DFT results

| compound | space group | functional | result |
|---|---|---|---|
| ZrSe | Pnma, orthorhombic | DFT-r2SCAN | rms displacement u_rms of Zr along [100] at T = 298 K 0.063 Å; rms displacement of Zr along the b axis at 298 K 0.072 Å; u_rms of Zr along c at 298 K 0.067 Å; rms displacement u_rms of Se along [100] at T = 298 K 0.070 Å; rms displacement of Se along the b axis at 298 K 0.069 Å; u_rms of Se along c at 298 K 0.071 Å |
| stannite-type Cu2CdSiTe4 | - | r²SCAN+rVV10 | u_rms of Cu along c at 298 K 0.138 Å; square root of the mean-square displacement (MSD) of Cu along an axis normal to c at 298 K 0.131 Å; u_rms of Cd along c at 298 K 0.140 Å; square root of the mean-square displacement (MSD) of Cd along an axis normal to c at 298 K 0.131 Å; u_rms of Si along c at 298 K 0.097 Å; square root of the mean-square displacement (MSD) of Si along an axis normal to c at 298 K 0.102 Å |